{"compound": "Fe2Rh5Cu", "space_group": "I4/mmm", "method": "PBEsol", "unit cell volume [Å³]": 206.2, "number of atoms in the cell": 16}
{"compound": "α-gallium(III) phosphate", "space_group": "P3_121", "method": "LDA", "volume of the unit cell [Å³]": 221.6, "number of atoms in the cell": 18, "volume per atom [Å³]": 12.31}
{"compound": "NbSe2H", "space_group": "R3m", "method": "vdW-DF", "unit-cell volume (hexagonal axes, Z = 3) [Å³]": 227.3}
{"compound": "BaCu2CdF8", "space_group": "I422", "method": "r2SCAN", "unit-cell volume (24 atoms) [Å³]": 338.6}
{"compound": "Pd3Ag4Bi", "space_group": "I4/mmm", "method": "r2SCAN", "volume of the conventional unit cell (Z = 2) [Å³]": 281.4}
{"compound": "Pd4In3Sn2Sb", "space_group": "P3m1", "method": "vdW-DF-C09", "unit cell volume [Å³]": 214.3, "number of formula units Z": 1, "volume per atom [Å³]": 21.43}
{"compound": "CdAuF7", "space_group": "P-1", "method": "r2SCAN", "unit-cell volume [Å³]": 232.7, "number of atoms in the cell": 18, "volume per atom [Å³]": 12.93}
{"compound": "PtAu", "space_group": "R-3m", "method": "LDA", "volume of the unit cell (hexagonal axes) [Å³]": 94.33, "number of atoms in the cell": 6, "volume per atom [Å³]": 15.72}
{"compound": "GeHfO3", "space_group": "Amm2", "method": "PBEsol", "volume of the unit cell [Å³]": 135.8, "number of formula units Z": 2}
{"compound": "WC-type ZrS", "space_group": "P-6m2", "method": "PET-OMAD-S (machine-learned potential)", "cell volume (2 atoms) [Å³]": 34.52, "volume per atom [Å³]": 17.26}
{"compound": "Cu2BiO3", "space_group": "P21/c", "method": "PBEsol", "unit cell volume (24 atoms) [Å³]": 318.6}
{"compound": "LuBiO2", "space_group": "R-3m", "method": "r²SCAN+D3(BJ)-ATM", "unit-cell volume (hexagonal axes) [Å³]": 209.3, "number of atoms in the cell": 12, "volume per atom [Å³]": 17.44}
{"compound": "Re2MoO9", "space_group": "P-3m1", "method": "MACE-MPA-0 (machine-learned potential)", "unit-cell volume [Å³]": 166.3, "number of atoms in the cell": 12, "volume per atom [Å³]": 13.86}
{"compound": "niningerite (magnesium monosulfide)", "method": "PBEsol", "conventional cell volume (8 atoms) [Å³]": 139.0, "volume per atom [Å³]": 17.37}
{"compound": "TaW4V4", "space_group": "I4/mmm", "method": "SevenNet-0 (machine-learned potential)", "volume of the conventional unit cell [Å³]": 273.3, "number of formula units Z": 2}
{"compound": "CsCaBiBr6", "space_group": "P-31c", "method": "PBEsol", "unit cell volume [Å³]": 752.5, "number of atoms in the cell": 18, "volume per atom [Å³]": 41.81}